cubic hafnium titanium carbide HfTi3C4 (100) surface (Pm-3m, No. 221); DFT-r2SCAN (remark: on the HfTiC2 side of (100), O next to Hf, H to C); H2O dissociated-state energy with the fragments next to each other (r2SCAN meta-GGA): -0.95 eV